Calculated properties

crystal	symmetry	method	phonon contribution to the entropy (T = 50 K) [J/(mol K)]	phonon contribution to the entropy (T = 100 K) [J/(mol K)]	phonon contribution to the entropy (T = 200 K) [J/(mol K)]	phonon contribution to the entropy (T = 298 K) [J/(mol K)]	phonon contribution to the entropy (T = 600 K) [J/(mol K)]	phonon contribution to the entropy (T = 1000 K) [J/(mol K)]	measured
monoclinic Cs₂Th(NO₃)₆	#14	r2SCAN meta-GGA	111	256	475	632	977	1277	-
antifluorite Li2Se	Fm-3m	r2SCAN meta-GGA	5.4	19.8	50.4	74.7	123.3	160.5	standard entropy = 71.2 J/(mol K) (298 K)
monoclinic Zn₂MnTa₂O₈	#15	r²SCAN+U	21	72	181	270	467	624	-
hexagonal DyNiP	#194	r2SCAN meta-GGA	8.4	30.0	67.2	93.6	143.4	180.9	-
K2FeP2O7	P-421m	r²SCAN+U	25	82	179	256	422	563	-
CsCN7	P212121	r2SCAN meta-GGA	41.4	89.1	153.9	200.7	306.0	403.2	-
cubic LaCr₂Al₂₀	#227	r2SCAN meta-GGA	30	143	393	586	964	1251	-
orthorhombic BaTm₂Se₄	#62	r²SCAN+rVV10	39.9	113.4	218.4	284.9	404.6	493.5	-
rhombohedral CdS	#160	r²SCAN+rVV10	13.8	30.0	55.6	73.2	106.8	132.0	CdS (P63mc): standard entropy = 69 J/(mol K) (298 K)
ε-Ag₂V₄O₁₁	-	r2SCAN meta-GGA	37	109	250	367	617	821	-
tetragonal In₂Te₃	#109	r²SCAN+rVV10	61.0	119.5	196.0	244.0	329.5	393.0	In2Te3 (cubic, F-43m): standard entropy = 231 J/(mol K)
rhombohedral Ba₃GdInS₆	#167	r²SCAN+rVV10	48	142	292	392	578	716	-
Sr2(NO3)(OH)3	P-62m	r2SCAN meta-GGA	23	74	166	238	394	523	-
LaS2	Pnma	r2SCAN meta-GGA	8.7	30.3	68.1	94.5	144.6	182.4	-
SrCaVF6	P-31c	r²SCAN+U	22.5	71.1	166.5	239.4	385.2	497.7	-
clinopyroxene NaScGe₂O₆	-	r2SCAN meta-GGA	11	46	125	192	338	458	-